Simulation summary

We ran PET-OMAD-S (machine-learned potential) on Pb2CdSn3S6 [C2/m, No. 12] and found that its K_0 is 49 GPa. When Ca6RuGa2 [P-62m, No. 189] is calculated with r²SCAN, the K_0 is 36 GPa. We ran r²SCAN on SrCaZn2Sn2 [P-3m1, No. 164] and found that its K_0 is 45 GPa. When SrMgCu2 [P6_3/mmc, No. 194] is calculated with r²SCAN, the K_0 is 42 GPa. When SrNiCuGe [R3m] is calculated with r²SCAN, the K_0 is 73 GPa. When Cs2TaBr4I2 [I4/mmm, No. 139] is calculated with PBEsol, the K_0 is 12 GPa. We ran r2SCAN+rVV10 on HfNi6InGa6 [R-3m, No. 166] and found that its K_0 is 146 GPa. When MgRuAs [P-62m, No. 189] is calculated with r²SCAN, the K_0 is 143 GPa.